compound	symmetry	theory	result
In2Al2NAs3	P3m1	r2SCAN	cell volume (Z = 1) 177.0 Å³
cesium copper thorium selenide CsCuThSe3	Cmcm	HSE06	volume of the conventional unit cell 750.5 Å³; number of formula units Z 4; volume per atom 31.27 Å³
Ba-Cu compound BaCu2	Cmmm	SOGGA	volume of the unit cell (6 atoms) 138.9 Å³
BaAsS3	Pna2_1	r2SCAN+rVV10	unit cell volume (20 atoms) 525.2 Å³